Computed values

Compound & Space group & Case & Functional & Result \\
\hline
Ba2MgCd3 & R-3m & - & PBEsol with the coupling to phonons & electronic specific heat coefficient γ 37.55 mJ/(mol K²) \\
Al2TeSe & R3m & sheet, 2 layers & PBE+D3(BJ) & cleaving energy 0.29 J m⁻² \\